Computed values

We ran r2SCAN on orthorhombic cobalt nickel germanide (Co2NiGe2) [Pmma] and found that its slope of ln(magnetic moment) vs. ln(volume) is 3.91 and its bulk modulus is 190 GPa.
We ran r2SCAN on Mg4MnPd5 [P4/mmm] and found that its slope of ln(magnetic moment) vs. ln(volume) is 0.24 and its bulk modulus is 110 GPa.
When monoclinic iron silicide (Fe6Si5) [C2/m] is calculated with r2SCAN, the slope of ln(magnetic moment) vs. ln(volume) is 1.75 and the bulk modulus is 159 GPa.
We ran r2SCAN on FeIr5Al4 [P4/mmm] and found that its slope of ln(magnetic moment) vs. ln(volume) is 0.32 and its bulk modulus is 250 GPa.